Computed values

Task: estimate the G0W0@r²SCAN result for Ba4Nb2O9 in No. 176.
Answer: theoretical E_g (G0W0) 5.66 eV

Task: estimate the G0W0@r²SCAN result for As4Ga2SiZn in No. 121.
Answer: theoretical E_g (G0W0) 1.88 eV